Calculated properties

When hole-type charge carriers in monoclinic dysprosium(III) oxide (C2/m) is calculated with r²SCAN+SOC, the Seebeck coefficient at 300 K (doping 1e+18 per cm³) is 706 μV/K, the Seebeck coefficient at 300 K (doping 1e+19 per cm³) is 509 μV/K, the Seebeck coefficient at 300 K (doping 1e+20 per cm³) is 320 μV/K and the Seebeck coefficient at 300 K (doping 1e+21 per cm³) is 164 μV/K.
We ran r²SCAN+SOC on conduction electrons in cubic strontium dichloride and found that its Seebeck coefficient at 300 K (doping 1e+18 per cm³) is -559 μV/K, its Seebeck coefficient at 300 K (doping 1e+19 per cm³) is -362 μV/K, its Seebeck coefficient at 300 K (doping 1e+20 per cm³) is -177 μV/K and its Seebeck coefficient at 300 K (doping 1e+21 per cm³) is -51 μV/K.
When conduction electrons in tetragonal AuBa$_2$InO$_4$ (P4/mmm) is calculated with HSE06+SOC, the Seebeck coefficient at 300 K (doping 1e+18 per cm³) is -550 μV/K, the Seebeck coefficient at 300 K (doping 1e+19 per cm³) is -354 μV/K, the Seebeck coefficient at 300 K (doping 1e+20 per cm³) is -172 μV/K and the Seebeck coefficient at 300 K (doping 1e+21 per cm³) is -49 μV/K.
When conduction electrons in monoclinic Na$_2$S$_4$O$_6$·2H$_2$O (C2) is calculated with r²SCAN+SOC, the Seebeck coefficient at 300 K (doping 1e+18 per cm³) is -690 μV/K, the Seebeck coefficient at 300 K (doping 1e+19 per cm³) is -492 μV/K, the Seebeck coefficient at 300 K (doping 1e+20 per cm³) is -292 μV/K and the Seebeck coefficient at 300 K (doping 1e+21 per cm³) is -78 μV/K.
When electrons in SrTeO3·H2O (P21/c) is calculated with HSE06+SOC, the Seebeck coefficient at 300 K (doping 1e+18 per cm³) is -581 μV/K, the Seebeck coefficient at 300 K (doping 1e+19 per cm³) is -384 μV/K, the Seebeck coefficient at 300 K (doping 1e+20 per cm³) is -198 μV/K and the Seebeck coefficient at 300 K (doping 1e+21 per cm³) is -73 μV/K.
We ran HSE06+SOC on conduction electrons in tetragonal Hf$_2$O$_5$Se$_2$Y$_2$ (I4/mmm) and found that its Seebeck coefficient at 300 K (doping 1e+18 per cm³) is -458 μV/K, its Seebeck coefficient at 300 K (doping 1e+19 per cm³) is -262 μV/K, its Seebeck coefficient at 300 K (doping 1e+20 per cm³) is -103 μV/K and its Seebeck coefficient at 300 K (doping 1e+21 per cm³) is -32 μV/K.
We ran HSE06+SOC on hole-type charge carriers in monoclinic Al$_2$GeO$_6$Sr (C2/c) and found that its Seebeck coefficient at 300 K (doping 1e+18 per cm³) is 589 μV/K, its Seebeck coefficient at 300 K (doping 1e+19 per cm³) is 392 μV/K, its Seebeck coefficient at 300 K (doping 1e+20 per cm³) is 202 μV/K and its Seebeck coefficient at 300 K (doping 1e+21 per cm³) is 67 μV/K.
We ran HSE06+SOC on holes in LaTiAsO2 (Cmcm) and found that its Seebeck coefficient at 300 K (doping 1e+18 per cm³) is -1 μV/K, its Seebeck coefficient at 300 K (doping 1e+19 per cm³) is 139 μV/K and its Seebeck coefficient at 300 K (doping 1e+20 per cm³) is 44 μV/K.
When hole-type charge carriers in trigonal Cl$_7$Nb$_3$Te (P$\bar{3}$m1) is calculated with HSE06+SOC (remark: The holes are so heavy that they may hop rather than move in bands, which the calculation assumes), the Seebeck coefficient at 300 K (doping 1e+18 per cm³) is 678 μV/K, the Seebeck coefficient at 300 K (doping 1e+19 per cm³) is 480 μV/K, the Seebeck coefficient at 300 K (doping 1e+20 per cm³) is 282 μV/K and the Seebeck coefficient at 300 K (doping 1e+21 per cm³) is 89 μV/K.
We ran HSE06+SOC on conduction electrons in monoclinic Ca$_2$HfN$_4$Zr (P2/m) and found that its Seebeck coefficient at 300 K (doping 1e+18 per cm³) is -468 μV/K, its Seebeck coefficient at 300 K (doping 1e+19 per cm³) is -274 μV/K, its Seebeck coefficient at 300 K (doping 1e+20 per cm³) is -109 μV/K and its Seebeck coefficient at 300 K (doping 1e+21 per cm³) is -27 μV/K.
When conduction electrons in orthorhombic strontium metatantalate (Pnma) is calculated with HSE06+SOC, the Seebeck coefficient at 300 K (doping 1e+18 per cm³) is -541 μV/K, the Seebeck coefficient at 300 K (doping 1e+19 per cm³) is -344 μV/K, the Seebeck coefficient at 300 K (doping 1e+20 per cm³) is -163 μV/K and the Seebeck coefficient at 300 K (doping 1e+21 per cm³) is -54 μV/K.
When holes in KMgBi (P4/nmm) is calculated with HSE06+SOC, the Seebeck coefficient at 300 K (doping 1e+18 per cm³) is 441 μV/K, the Seebeck coefficient at 300 K (doping 1e+19 per cm³) is 243 μV/K, the Seebeck coefficient at 300 K (doping 1e+20 per cm³) is 65 μV/K and the Seebeck coefficient at 300 K (doping 1e+21 per cm³) is 31 μV/K.
We ran r²SCAN+SOC on hole-type charge carriers in monoclinic InO$_6$SbSr$_2$ (P2$_1$/c) and found that its Seebeck coefficient at 300 K (doping 1e+18 per cm³) is 677 μV/K, its Seebeck coefficient at 300 K (doping 1e+19 per cm³) is 479 μV/K, its Seebeck coefficient at 300 K (doping 1e+20 per cm³) is 286 μV/K and its Seebeck coefficient at 300 K (doping 1e+21 per cm³) is 121 μV/K.
When hole-type charge carriers in pyrite-type silicon diarsenide (Pa$\bar{3}$) is calculated with r²SCAN+SOC (remark: The undoped crystal's own electrons and holes change the coefficient by 10 μV/K or more up to 10²¹ per cm³ at 300 K, up to 10²¹ at 600 K and up to 10²¹ at 900 K, and the second set's often at heavier doping and lower temperature too. Those values hang on the overlap, and on giving electrons and holes the same relaxation time. r2SCAN can close a real gap. HSE06 gives these bands no gap), the Seebeck coefficient at 300 K (doping 1e+18 per cm³) is 6 μV/K, the Seebeck coefficient at 300 K (doping 1e+19 per cm³) is 6 μV/K, the Seebeck coefficient at 300 K (doping 1e+20 per cm³) is 5 μV/K and the Seebeck coefficient at 300 K (doping 1e+21 per cm³) is 3 μV/K.
We ran r²SCAN+SOC on conduction electrons in cubic bismuth silicon oxide (I23) and found that its Seebeck coefficient at 300 K (doping 1e+18 per cm³) is -540 μV/K, its Seebeck coefficient at 300 K (doping 1e+19 per cm³) is -343 μV/K, its Seebeck coefficient at 300 K (doping 1e+20 per cm³) is -159 μV/K and its Seebeck coefficient at 300 K (doping 1e+21 per cm³) is -43 μV/K.
When hole-type charge carriers in monoclinic BaO$_8$P$_2$Pt (C2/m) is calculated with r²SCAN+SOC, the Seebeck coefficient at 300 K (doping 1e+18 per cm³) is 682 μV/K, the Seebeck coefficient at 300 K (doping 1e+19 per cm³) is 484 μV/K, the Seebeck coefficient at 300 K (doping 1e+20 per cm³) is 285 μV/K and the Seebeck coefficient at 300 K (doping 1e+21 per cm³) is 96 μV/K.